DFT results

SmMn2Ga2 (space group I4/mmm); DFT (r2SCAN) (remark: not the ground state); net moment per formula unit 13.13 μB
YNb3Fe8 (space group P3m1); DFT (r2SCAN); net moment per formula unit 16.47 μB
LiNi8Ga3O16 (space group P-4m2); DFT (r2SCAN) (remark: the magnetic order is undecided); net moment per formula unit 2.00 μB
LiCo(PO4)F (space group P-1, triclinic); DFT (r2SCAN); net moment per formula unit 0.00 μB
full-Heusler Li2TlBi; DFT (r2SCAN); net moment per formula unit 0.00 μB
La2Rh3IrSi4 (space group Ibam, orthorhombic); DFT (r2SCAN); net moment per formula unit 0.00 μB
Ca2Bi2O7 (space group C2/c, monoclinic); DFT (r2SCAN); net moment per formula unit 0.00 μB
Rh3Pt2Ga2 (space group Ibam, orthorhombic); DFT (r2SCAN); net moment per formula unit 0.00 μB